Computed values

[r2SCAN+U] KZnCrF6 (potassium zinc chromium fluoride) in P-31c: θCW = -0.67 K